Calculated properties

Formula; Symmetry; Functional; Result
orthorhombic Sc8Si4CN; Cmmm; GGA-PBEsol; "unit cell volume 503.2 Å³; number of atoms in the cell 28; volume per atom 17.97 Å³"
monoclinic IrWO6; P2_1/c; r²SCAN; "unit cell volume 204.8 Å³; number of formula units Z 2"
trigonal calcium hexafluorozirconate; P-31c; r2SCAN+rVV10; volume of the unit cell (16 atoms) 249.8 Å³
orthorhombic LaMg2NiIn2; Cmcm; r²SCAN; "unit cell volume 542.6 Å³; number of atoms in the cell 24"
orthorhombic InB7N8; Cmm2; PET-MAD-S 1.6+D3(BJ) (machine-learned potential); "volume of the conventional unit cell (Z = 2) 310.7 Å³; volume per atom 9.710 Å³"
vacancy-ordered double perovskite rubidium hexachlorozirconate; -; PET-OMAD-S (machine-learned potential); unit-cell volume (Z = 4) 1034 Å³
In4AlP5; R3m; GFN1-xTB (tight binding); "cell volume V (hexagonal axes) 762.6 Å³; number of formula units Z 3; volume per atom 25.42 Å³"
CaNbO3; Pnma; r²SCAN; volume of the conventional unit cell (20 atoms) 244.6 Å³